According to DFT-r2SCAN, Y4Pt2O (P21/m) has a permittivity at 633 nm (ε1) of -4.6 and a permittivity at 633 nm (ε2) of 11. According to DFT-r2SCAN, LaRe₂Si₂ (Imma, #74) has a permittivity at 633 nm (ε1) of 15 and a permittivity at 633 nm (ε2) of 19. At the DFT-r2SCAN level, Ag₈Au₂Mg (C2/m, #12) shows a permittivity at 633 nm (ε1) of -18 and a permittivity at 633 nm (ε2) of 2.7. According to DFT-r2SCAN, Ca₃IrN₃ (Cmcm, #63) has a permittivity at 633 nm (ε1) of 3.1 and a permittivity at 633 nm (ε2) of 3.6. According to DFT-r2SCAN, AlCu₅La₆ (Cmmm, #65) has a permittivity at 633 nm (ε1) of -3.5 and a permittivity at 633 nm (ε2) of 18. According to DFT-r2SCAN, BaCuNi₂ (R3̄m, #166) has a permittivity at 633 nm (ε1) of -3.8 and a permittivity at 633 nm (ε2) of 15. At the DFT-r2SCAN level, GaGeLaPd₂ (P4/nmm, #129) shows a permittivity at 633 nm (ε1) of -4.1 and a permittivity at 633 nm (ε2) of 12. At the DFT-r2SCAN level, Pd₂RhSc₂Sn₃Y (Amm2, #38) shows a permittivity at 633 nm (ε1) of 13 and a permittivity at 633 nm (ε2) of 23. At the r2SCAN+rVV10 level, Ca₄Ru (Ibam, #72) shows a permittivity at 633 nm (ε1) of -6.0 and a permittivity at 633 nm (ε2) of 10. At the DFT-r2SCAN level, GeLuRh (Pnma, #62) shows a permittivity at 633 nm (ε1) of 5.1 and a permittivity at 633 nm (ε2) of 13. At the DFT-r2SCAN level, CaY3Pt4 (Pm) shows a permittivity at 633 nm (ε1) of 1.5 and a permittivity at 633 nm (ε2) of 16. At the DFT-r2SCAN level, AuBaIn (P6̄2m, #189) shows a permittivity at 633 nm (ε1) of -7.2 and a permittivity at 633 nm (ε2) of 14. At the DFT-r2SCAN level, Ag₂CuGaZn (Imm2, #44) shows a permittivity at 633 nm (ε1) of -14 and a permittivity at 633 nm (ε2) of 15. According to DFT-r2SCAN, SiW (P2₁3, #198) has a permittivity at 633 nm (ε1) of 3.2 and a permittivity at 633 nm (ε2) of 10. According to DFT-r2SCAN, BaPt2Ga5 (Immm) has a permittivity at 633 nm (ε1) of -11 and a permittivity at 633 nm (ε2) of 24. At the DFT-r2SCAN level, Ba5AuIn4 (P4/mmm) shows a permittivity at 633 nm (ε1) of -8.1 and a permittivity at 633 nm (ε2) of 14. At the DFT-r2SCAN level, PtCu2Au5 (Pbam) shows a permittivity at 633 nm (ε1) of -10 and a permittivity at 633 nm (ε2) of 14. At the DFT-r2SCAN level, BaGe₂Pt₃ (C2/m, #12) shows a permittivity at 633 nm (ε1) of -4.7 and a permittivity at 633 nm (ε2) of 13. At the DFT-r2SCAN level, CuLa₂Si (Amm2, #38) shows a permittivity at 633 nm (ε1) of 3.1 and a permittivity at 633 nm (ε2) of 19. At the DFT-r2SCAN level, Pd₂RuY₃ (P4/mmm, #123) shows a permittivity at 633 nm (ε1) of -5.4 and a permittivity at 633 nm (ε2) of 14. At the DFT-r2SCAN level, AlGa₂Ta (I4/mmm, #139) shows a permittivity at 633 nm (ε1) of 17 and a permittivity at 633 nm (ε2) of 24. At the DFT-r2SCAN level, LaMg₂Ni₂ (I4/mmm, #139) shows a permittivity at 633 nm (ε1) of -6.8 and a permittivity at 633 nm (ε2) of 20. At the DFT-r2SCAN level, N₄YZr₃ (Cmmm, #65) shows a permittivity at 633 nm (ε1) of -9.2 and a permittivity at 633 nm (ε2) of 1.2. According to DFT-r2SCAN, Al₁₀La₂Pd (I4/mmm, #139) has a permittivity at 633 nm (ε1) of -3.8 and a permittivity at 633 nm (ε2) of 29.